{"formula": "C6H2Ga2Cl2O4", "sg": "P-1, no. 2", "xc": "rVV10", "unit cell volume (16 atoms) [Å³]": 208.6}
{"formula": "F2 Sr2 Te1", "sg": "I4/mmm, no. 139", "xc": "r²SCAN", "unit-cell volume [Å³]": 228.2, "number of atoms in the cell": 10}
{"formula": "La1 Si1 Y2", "sg": "P-3m1, no. 164", "xc": "r²SCAN", "conventional cell volume [Å³]": 132.2, "number of atoms in the cell": 4}
{"formula": "In2 Mg3 Ni4", "sg": "P-3m1, no. 164", "xc": "r²SCAN", "unit cell volume (Z = 1) [Å³]": 133.9, "volume per atom [Å³]": 14.88}